First-principles data

When ordered SnSe0.25S0.75 (#6) is calculated with r2SCAN+SOC (remark: The undoped crystal's own electrons and holes change the coefficient by 10 μV/K or more up to 10¹⁸ per cm³ at 900 K, and the second set's often at heavier doping and lower temperature too. Those values hang on the gap, and on giving electrons and holes the same relaxation time. r2SCAN usually makes a gap too narrow. HSE06 gives these bands a gap of 0.99 eV), the σ/τ (undoped, best-conducting axis, 600 K) is 0.0025 ×10¹⁸ per Ω m s, the σ/τ (undoped, best-conducting axis, 900 K) is 0.064 ×10¹⁸ per Ω m s, the undoped σ/τ along the second-best conducting axis at 600 K is 0.0017 ×10¹⁸ per Ω m s, the undoped σ/τ along the second-best conducting axis at 900 K is 0.045 ×10¹⁸ per Ω m s, the smallest eigenvalue of the σ/τ tensor at zero doping and 600 K is 0.00068 ×10¹⁸ per Ω m s and the smallest eigenvalue of the σ/τ tensor at zero doping and 900 K is 0.025 ×10¹⁸ per Ω m s.